First-principles data

formula & space group & method & surface energy [J/m²] \\
\hline
Nb7 Rh6(0001) slab & R3̄m, no. 166 & r²SCAN & 2.36 \\
H1 La2 Pd6(331) slab & Fm3̄m, no. 225 & r²SCAN & 1.20 \\